{"formula": "ZnLa3N", "sg": "Pnma", "xc": "r2SCAN+rVV10", "energy above the ground-state hull [meV per atom]": 0.0, "E_coh [eV atom⁻¹]": 4.65, "D(E_F) [per eV per atom]": 0.39, "Sommerfeld constant without mass enhancement [mJ/(mol K²)]": 4.60, "mass per unit volume [g/cm3]": 6.46}
{"formula": "CoHf8", "sg": "I4/mmm", "xc": "PBEsol+DMFT", "electronic specific-heat coefficient γ [mJ/(mol K²)]": 32.274}
{"formula": "SnZnCu2Se2S2", "sg": "Fmm2", "xc": "r²SCAN", "entropy of lattice vibrations at 50 K [J/(mol K)]": 37.6, "entropy of lattice vibrations at 100 K [J/(mol K)]": 103.2, "entropy of lattice vibrations at 200 K [J/(mol K)]": 208.8, "entropy of lattice vibrations at 298 K [J/(mol K)]": 280.8, "entropy of lattice vibrations at 600 K [J/(mol K)]": 415.2, "entropy of lattice vibrations at 1000 K [J/(mol K)]": 516.0}
{"formula": "Mo4V5Ta", "sg": "P4/mmm", "xc": "r²SCAN", "energy above the ground-state hull [meV per atom]": 43, "E_coh [eV atom⁻¹]": 5.49, "D(E_F) [per eV per atom]": 0.94, "Sommerfeld constant without mass enhancement [mJ/(mol K²)]": 22.1, "mass per unit volume [g/cm3]": 9.35, "SOC-corrected formation energy [eV atom⁻¹]": -0.104}
{"formula": "MoRb2O2S2", "sg": "C2/c", "xc": "r2SCAN+rVV10", "constant-volume heat capacity (Cv, 50 K) [J/(mol K)]": 62.3, "constant-volume heat capacity (Cv, 100 K) [J/(mol K)]": 102.2, "constant-volume heat capacity (Cv, 200 K) [J/(mol K)]": 135.1, "constant-volume heat capacity (Cv, 298 K) [J/(mol K)]": 149.8, "constant-volume heat capacity (Cv, 600 K) [J/(mol K)]": 165.9, "constant-volume heat capacity (Cv, 1000 K) [J/(mol K)]": 171.5}
{"formula": "Zr5Fe4Rh", "sg": "P4/mmm", "xc": "r²SCAN", "energy above the ground-state hull [meV per atom]": 92, "E_coh [eV atom⁻¹]": 5.46, "D(E_F) [per eV per atom]": 0.73, "Sommerfeld constant without mass enhancement [mJ/(mol K²)]": 17.1, "mass per unit volume [g/cm3]": 7.71}
{"formula": "MoTeO6", "sg": "R-3", "xc": "r²SCAN", "constant-volume heat capacity (Cv, 50 K) [J/(mol K)]": 14.4, "constant-volume heat capacity (Cv, 100 K) [J/(mol K)]": 51.2, "constant-volume heat capacity (Cv, 200 K) [J/(mol K)]": 112.0, "constant-volume heat capacity (Cv, 298 K) [J/(mol K)]": 144.8, "constant-volume heat capacity (Cv, 600 K) [J/(mol K)]": 181.6, "constant-volume heat capacity (Cv, 1000 K) [J/(mol K)]": 192.8}
{"formula": "HNiS2", "sg": "Pmn21", "case": "with the lattice vectors of HRhS2", "xc": "PBEsol+DMFT", "electronic specific-heat coefficient γ [mJ/(mol K²)]": 4.800}
{"formula": "Mg3Ag6Al2", "sg": "P-1", "xc": "r²SCAN", "energy above the ground-state hull [meV per atom]": 67, "E_coh [eV atom⁻¹]": 2.78, "D(E_F) [per eV per atom]": 0.25, "Sommerfeld constant without mass enhancement [mJ/(mol K²)]": 6.4, "mass per unit volume [g/cm3]": 6.59}
{"formula": "FeCoNi4S8", "sg": "F-43m", "xc": "r²SCAN", "energy above the ground-state hull [meV per atom]": 25, "E_coh [eV atom⁻¹]": 4.19, "D(E_F) [per eV per atom]": 0.58, "Sommerfeld constant without mass enhancement [mJ/(mol K²)]": 19.0, "mass per unit volume [g/cm3]": 4.59}
{"formula": "Ba(OH)2·H2O", "sg": "Pmc21", "xc": "r2SCAN+rVV10", "constant-volume heat capacity (Cv, 50 K) [J/(mol K)]": 24.8, "constant-volume heat capacity (Cv, 100 K) [J/(mol K)]": 57.6, "constant-volume heat capacity (Cv, 200 K) [J/(mol K)]": 93.6, "constant-volume heat capacity (Cv, 298 K) [J/(mol K)]": 114.4, "constant-volume heat capacity (Cv, 600 K) [J/(mol K)]": 144.8, "constant-volume heat capacity (Cv, 1000 K) [J/(mol K)]": 163.2}
{"formula": "V2MnNa3Se6", "sg": "C2/m", "xc": "r²SCAN", "energy above the ground-state hull [meV per atom]": 1, "E_coh [eV atom⁻¹]": 3.69, "D(E_F) [per eV per atom]": 0.27, "Sommerfeld constant without mass enhancement [mJ/(mol K²)]": 7.6, "mass per unit volume [g/cm3]": 4.61}
{"formula": "IrSi3As3", "sg": "Cm", "xc": "r2SCAN, harmonic", "edge wavenumber ratio ν_high/ν_low for the first gap in the r2SCAN lattice vibration spectrum (1 in the absence of a gap)": 1.42, "DFT-r2SCAN zero point energy [meV per atom]": 48.1, "harmonic vibrational entropy at 298 K from r2SCAN [J/(mol K)]": 172.2}
{"formula": "Ca3Ga2Al4", "sg": "C2/m", "xc": "r²SCAN", "energy above the ground-state hull [meV per atom]": 54, "E_coh [eV atom⁻¹]": 3.31, "D(E_F) [per eV per atom]": 0.30, "Sommerfeld constant without mass enhancement [mJ/(mol K²)]": 6.30, "mass per unit volume [g/cm3]": 2.99}
{"formula": "PtCdSn", "sg": "R-3m", "xc": "r²SCAN", "energy above the ground-state hull [meV per atom]": 0.0, "E_coh [eV atom⁻¹]": 3.79, "D(E_F) [per eV per atom]": 0.38, "Sommerfeld constant without mass enhancement [mJ/(mol K²)]": 2.70, "mass per unit volume [g/cm3]": 10.83, "SOC-corrected formation energy [eV atom⁻¹]": -0.428}
{"formula": "WTiGe", "sg": "P4/nmm", "xc": "PBEsol+DMFT", "electronic specific-heat coefficient γ [mJ/(mol K²)]": 6.084}